Formula, Theory, Remark, Result
W₃Bi on a-HfO₂, r²SCAN with HSE06 band edges, a learned potential made the glass; doubtful, barrier height Φ_Bp 3.664 eV
"crystalline NbN on a-HfSiO₄, with 7 O/nm² at the interface", r²SCAN with HSE06 band edges, a learned potential made the glass; doubtful, barrier height Φ_Bp 2.63 eV
a-Al₀.₆Be₀.₄O₁.₃/GaN insulator-semiconductor interface, r²SCAN with hybrid band edges, a learned potential made the glass, valence band offset (barrier for holes) 1.81 eV
Ag₃Pt on a-SiO₂, r²SCAN with HSE06 band edges, a learned potential made the glass; doubtful, barrier height Φ_Bp 5.247 eV